Calculated properties

AlB7P6As2 (P3m1), neutral B interstitial, 48-atom cell by DFT-r2SCAN → maximum change in position of a host atom 0.176 angstrom
Ag3SbSe6Y2 (C2/m, #12) by r2SCAN + spin-orbit coupling → r2SCAN band gap with spin-orbit coupling 0.83 eV
GeMnNi (Pnma, #62), (001) face, 7.0 Å slab by PET-OMat-S (machine-learned potential) → γ_surf 1.67 J/m2
Sc2SeTe2 (Cc, #9) by DFT-HSE06 → lowest ω_opt(Γ) (< 0 if imaginary) 59.75 cm-1
M-O4SmTa by r2SCAN shifted to the HSE06 gap → refractive index at 589 nm for light polarized along b 2.04, refractive index for 589 nm light polarised at an angle of 55° to the a-axis 2.04, n (λ = 589 nm, E at 15° to c) 2.13
UWC2 (Pnma) by DFT-r2SCAN → plasma frequency 1.87 eV, rms electron group velocity at E_F 1.73 ×10⁵ m/s, electrical resistivity times electron MFP 25.9 ×10⁻¹⁶ Ω m², minimum plasma frequency 1.24 eV, maximum Drude plasma frequency 2.35 eV, resistivity × MFP along the best axis 16.2 ×10⁻¹⁶ Ω m²
AgAlCd2Te4 (I-42m, #121), cadmium on the aluminum site by r2SCAN+rVV10 with HSE06 band edges → (0/−) thermodynamic transition level above the valence band edge 0.14 eV, (0/−) thermodynamic transition level below the conduction band edge 1.69 eV
MgTe2Zn (P3m1, #156) by r2SCAN shifted to the HSE06 gap + spin-orbit coupling → computed absorption onset relative to the band gap 0.11 eV, absorption threshold for vertical transitions at α = 10 μm⁻¹ 3.45 eV, direct absorption coefficient at 589 nm 0.79 per μm, ideal solar cell efficiency η (thickness L = 0.5 μm, direct absorption) 18.4 %
Ca2Ni3IrAs4 (P-4m2) by DFT-r2SCAN → absolute local spin moment on Ir including SOC 0.18 μB, total spin moment (SOC included) 0.66 μB per formula unit
AsLi3MnO6 (C2, #5) by r2SCAN+U → electron effective mass along the a axis 4.8 m_0, electron mass parallel to the b-axis 16 m_0, out-of-plane (⊥ ab) electron effective mass m* 20 m_0
GeNi (P63/mmc, #194) by DFT-r2SCAN → absorptive part of the interband relative permittivity at 0.5 eV 22, absorptive part of the interband relative permittivity at 0.75 eV 23, absorptive part of the interband relative permittivity at 1 eV 26, absorptive part of the interband relative permittivity at 1.25 eV 16, absorptive part of the interband relative permittivity at 1.5 eV 11, absorptive part of the interband relative permittivity at 2 eV 15
Bi2PdZrO6 (C2), Bi vacancy, in the growth that favours it most by r2SCAN with HSE06 band edges (remark: further charges may be stable) → formation energy at the VBM for charge state -3 4.40 eV
Au6Cu (P4/mmm), neutral Au vacancy (10-fold site), 28-atom cell by DFT-r2SCAN → D(E) averaged from about 0.4 eV below to about 0.4 eV above E_F 0.277 states/eV per atom
ScCd3 (P63/mmc), (10-10) surface by r2SCAN+rVV10 → γ_surf 1.01 J/m2
In4LaNaPd2 (Amm2, #38) by DFT-r2SCAN → In 5s electron count per atom (filled states) 1.1, centroid of the occupied In 5s PDOS (E_F = 0) -5.78 eV, In 5p electron count per atom (filled states) 2.1, centroid of the occupied In 5p PDOS (E_F = 0) -2.69 eV
Cs2MnNiS4 (Fddd, #70) by r2SCAN + spin-orbit coupling → magnetic anisotropy energy (MAE) 0.044 meV per magnetic atom
La3Ag2 (I4/mmm) by DFT-r2SCAN → cell volume per atom 30.1 A^3/atom
amorphous Al57Ca43 oxide by r2SCAN+rVV10 (remark: a learned potential made the glass) → dens. 2.93 g/cm³
CrCsP2S5Se2 (C2, #5) by r2SCAN+rVV10 → Néel temperature 6.2 K, mean-field critical temperature 18 K, T_CW -25 K, energy width of the spin-wave spectrum 3.8 meV, highest magnon speed 2.8 km/s
SbBO3 (P21/c) by r2SCAN+rVV10 → elastic stiffness constant C11 102 GPa, elastic stiffness constant C12 7.5 GPa, elastic stiffness constant C13 30.1 GPa, elastic stiffness constant C22 65.8 GPa, elastic stiffness constant C23 34.0 GPa, elastic stiffness constant C33 41.4 GPa
Pm-3m PbTiO3 (100) with a Fm-3m Li2S (110) overlayer, lattice match 2 by r2SCAN+rVV10 → work of separation (WoS) 1.15 J/m2, shortest interatomic distance across the interface 2.05 angstrom, interface dipole (ID) 0.402 eV
MnPd9Y2 (P4/mmm, #123) by DFT-r2SCAN → bulk modulus K 143 GPa
CrGaNiO4 (Imma, #74) by r2SCAN+U → elastic stiffness constant C44 106 GPa, elastic stiffness constant C55 101 GPa, elastic stiffness constant C66 72.6 GPa
Ba2InSb2Tl (Cm, #8) by rev-vdW-DF2 → ΔH_f -0.70 eV per atom